TiNbRhIr (space group I-4m2) by r2SCAN => permittivity at 633 nm (ε1) 8.3, permittivity at 633 nm (ε2) 30
LaPtGa2Al4 intermetallic (space group P4/mmm) by r2SCAN => permittivity at 633 nm (ε1) 2.3, permittivity at 633 nm (ε2) 19
VW14Mo (space group Cmmm) by r2SCAN => permittivity at 633 nm (ε1) 1.7, permittivity at 633 nm (ε2) 26
titanium tantalum boride Ti2TaB (space group Cmcm) by r2SCAN => permittivity at 633 nm (ε1) 3.2, permittivity at 633 nm (ε2) 27
Ag6InBi (space group P-6m2) by r2SCAN => permittivity at 633 nm (ε1) -16, permittivity at 633 nm (ε2) 14
HfZr5 intermetallic (space group P-62m) by r2SCAN => permittivity at 633 nm (ε1) -1.6, permittivity at 633 nm (ε2) 29
HfTiNb14 intermetallic (space group Cmmm) by r2SCAN => permittivity at 633 nm (ε1) -5.1, permittivity at 633 nm (ε2) 15
silver gold gallium antimonide AgAu7Ga2Sb2 (space group I4/mmm) by r2SCAN => permittivity at 633 nm (ε1) -20, permittivity at 633 nm (ε2) 17
La4RuBi2 intermetallic (space group I4/mmm) by r2SCAN+rVV10 => permittivity at 633 nm (ε1) 8.1, permittivity at 633 nm (ε2) 12
Sc3Ir2Au intermetallic (space group P4/mmm) by r2SCAN => permittivity at 633 nm (ε1) -6.4, permittivity at 633 nm (ε2) 11
dysprosium nickel phosphide DyNi4P2 (space group P42/mnm) by r2SCAN => permittivity at 633 nm (ε1) -3.1, permittivity at 633 nm (ε2) 14
SrCrIn5 intermetallic (space group P4/mmm) by r2SCAN => permittivity at 633 nm (ε1) -14, permittivity at 633 nm (ε2) 22
CaInGa (space group P-6m2) by r2SCAN => permittivity at 633 nm (ε1) 9.5, permittivity at 633 nm (ε2) 58
MgTaPd14 intermetallic (space group P4/mmm) by r2SCAN => permittivity at 633 nm (ε1) -10, permittivity at 633 nm (ε2) 29
MgAgAu2Zn2 intermetallic (space group P-3m1) by r2SCAN => permittivity at 633 nm (ε1) -24, permittivity at 633 nm (ε2) 10
calcium lanthanum copper germanide CaLaCuGe (space group F-43m) by r2SCAN => permittivity at 633 nm (ε1) 5.0, permittivity at 633 nm (ε2) 14
calcium titanium rhodium arsenide Ca2TiRh4As3 (space group P-4m2) by r2SCAN => permittivity at 633 nm (ε1) 2.3, permittivity at 633 nm (ε2) 20
lanthanum antimonide LaSb3 (space group C2/m) by r2SCAN+rVV10 => permittivity at 633 nm (ε1) 2.5, permittivity at 633 nm (ε2) 24
rhodium beryllium arsenide Rh6Be5As (space group Cmmm) by r2SCAN => permittivity at 633 nm (ε1) 1.5, permittivity at 633 nm (ε2) 14
ScRh3Ga2 intermetallic (space group P-3m1) by r2SCAN => permittivity at 633 nm (ε1) 3.8, permittivity at 633 nm (ε2) 17
yttrium indium germanide Y2In3Ge (space group Pmm2) by r2SCAN => permittivity at 633 nm (ε1) -2.7, permittivity at 633 nm (ε2) 24
Sr3Ga2 intermetallic (space group C2/c) by r2SCAN => permittivity at 633 nm (ε1) -5.7, permittivity at 633 nm (ε2) 12
Ta4SiSe8 (space group F-43m) by r2SCAN => permittivity at 633 nm (ε1) 9.4, permittivity at 633 nm (ε2) 10
CoNi6Rh intermetallic (space group P4/mmm) by r2SCAN => permittivity at 633 nm (ε1) -15, permittivity at 633 nm (ε2) 27